Computed values

We ran PBEsol on AgAuCs2Te2 (space group P-6m2) and found that its volume of the conventional unit cell (6 atoms) is 214.5 Å³.
When Cu2HgSe2SiTe2 (space group C2) is calculated with HSE06, the volume of the unit cell is 406.7 Å³ and the number of atoms in the cell is 16.
We ran HSE06 on MoO4Ta (space group I41md) and found that its unit-cell volume is 283.7 Å³ and its number of formula units Z is 4.
We ran r2SCAN+rVV10 on 2H-tungsten ditelluride and found that its unit cell volume (6 atoms) is 154.1 Å³.
When K5Ce2(SO4)6·H2O (space group Cc) is calculated with r2SCAN+U, the volume of the unit cell is 2235 Å³, the number of formula units Z is 4 and the volume per atom is 13.97 Å³.
We ran MACE-MPA-0 (machine-learned potential) on BaBiCuS3 (space group Cmcm) and found that its cell volume (24 atoms) is 601.7 Å³.
We ran GAM on TiV3C3 (space group R3m) and found that its cell volume (hexagonal axes) is 210.9 Å³ and its number of atoms in the cell is 21.
When SrSb4O11 (space group P6322) is calculated with r2SCAN, the unit cell volume is 414.4 Å³, the number of atoms in the cell is 32 and the volume per atom is 12.95 Å³.
When WTiGe2Si2 (space group P4mm) is calculated with PBEsol, the unit cell volume is 86.35 Å³ and the number of atoms in the cell is 6.
When N4Ti3Zr (space group Cmmm) is calculated with r2SCAN, the unit-cell volume is 162.7 Å³ and the number of atoms in the cell is 16.
We ran r2SCAN+rVV10 on Br3HgTl (space group Pnma) and found that its unit cell volume is 632.4 Å³ and its number of atoms in the cell is 20.
We ran PBEsol on Mo6N (space group P-31m) and found that its cell volume is 98.26 Å³ and its number of atoms in the cell is 7.